[r2SCAN+rVV10] rhombohedral BaTiO3(11-20)/tetragonal ZnCN2(110) interface: W_sep = 0.97 J/m², shortest nearest-neighbour distance across the interface = 1.97 angstrom
[r2SCAN+rVV10] peretaite (CaSb4O4(SO4)2(OH)2·2H2O): elastic stiffness constant C46 = -4.2 GPa
[r2SCAN+rVV10] Fm-3m TiC(100) on F-43m BN(110): shortest nearest-neighbour distance across the interface = 3.03 angstrom, interface dipole = 0.07 eV
[HSE06] GdYO2 [R-3m]: theoretical bandgap = 0.00 eV